Simulation summary

Within WC, In4P2AsSb (space group P3m1) is found to have a conventional cell volume of 229.2 Å³, a number of atoms in the cell of 8 and a volume per atom of 28.65 Å³. monoclinic MnFe2Ni3 (space group C2/m) was studied in PBEsol, where its conventional cell volume (Z = 4) equals 259.4 Å³. monoclinic In5N2As3 (space group C2) was studied in PET-MAD-S 1.6 (machine-learned potential), where its conventional cell volume equals 446.8 Å³, its number of formula units Z equals 2 and its volume per atom equals 22.34 Å³. trigonal Ge2SiC (space group P3m1) was studied in GFN1-xTB (tight binding), where its conventional cell volume (4 atoms) equals 72.63 Å³ and its volume per atom equals 18.16 Å³. Within PET-OMAD-S (machine-learned potential), cubic ZrGe (zirconium monogermanide) (space group Fm-3m) is found to have a conventional cell volume of 158.1 Å³ and a number of formula units Z of 4. K6B2Sb2AsP (space group P1) was studied in PBEsol, where its conventional cell volume (12 atoms) equals 390.8 Å³. ZrPd (space group P4/nmm) was studied in PBEsol, where its conventional cell volume (4 atoms) equals 72.46 Å³. Within r2SCAN, Be2SiS4 (space group I-4) is found to have a conventional cell volume (Z = 2) of 237.3 Å³. Within r2SCAN, cubic SrGeBr6 (space group Fm-3m) is found to have a conventional cell volume of 1338 Å³ and a number of formula units Z of 4. double perovskite cesium sodium yttrium chloride was studied in PET-OMAD-S (machine-learned potential), where its conventional cell volume (Z = 4) equals 1212 Å³. tetragonal ordered Sc0.5Al0.5N (space group P4/nmm) was studied in SOGGA, where its conventional cell volume (8 atoms) equals 78.82 Å³. Within EAM (force field), tetragonal AgZr6Al (space group P4/mmm) is found to have a conventional cell volume (Z = 1) of 177.2 Å³. monoclinic Ti2TaW2Mo4 (space group C2/m) was studied in EAM (force field), where its conventional cell volume equals 292.8 Å³, its number of atoms in the cell equals 18 and its volume per atom equals 16.27 Å³. Within PBEsol, orthorhombic Sc4SnSe3 (space group Cmmm) is found to have a conventional cell volume (16 atoms) of 333.9 Å³ and a volume per atom of 20.87 Å³. x-C2S (space group P21/c) was studied in r2SCAN, where its conventional cell volume equals 794.1 Å³, its number of atoms in the cell equals 56 and its volume per atom equals 14.18 Å³. LiAg2SbS4 (space group I-4) was studied in SOGGA11, where its conventional cell volume equals 411.7 Å³ and its number of formula units Z equals 2.